Computed values

We ran r2SCAN on MgAl2O4 spinel [Fd-3m] and found that its magnetic moment is 0.00 μB per formula unit. When Ti4AlN3 [P63/mmc, #194] is calculated with r2SCAN+rVV10, the magnetic moment is 0.00 μB per formula unit. When Ta3AlN4 [Pm-3m, #221] is calculated with r2SCAN, the magnetic moment is 0.00 μB per formula unit. When GaNiLu3 [C2/m, #12] is calculated with r2SCAN, the magnetic moment is 0.68 μB per formula unit. When Y4Si9 [P-6] is calculated with r2SCAN+rVV10, the magnetic moment is 0.00 μB per formula unit. When MnNbO3 [R-3c] is calculated with PBEsol (remark: another spin order may be lower), the magnetic moment is 4.11 μB per formula unit. We ran r2SCAN on BaZnPtTe3 [Cmc21] and found that its magnetic moment is 0.00 μB per formula unit. When Sr5Sb2O2 [Ima2] is calculated with r2SCAN+rVV10, the magnetic moment is 0.00 μB per formula unit. We ran PBE+U on Co2Ag2O3 [P21/c, #14] and found that its magnetic moment is 0.00 μB per formula unit. We ran r2SCAN on ZnGeN2 [P-4m2] and found that its magnetic moment is 0.00 μB per formula unit. When Pa2BaO6 [P4/mmm, #123] is calculated with r2SCAN, the magnetic moment is 0.00 μB per formula unit. When Ga4Ru3FeIn4 [Imm2, #44] is calculated with r2SCAN (remark: another spin order may be lower), the magnetic moment is 1.47 μB per formula unit.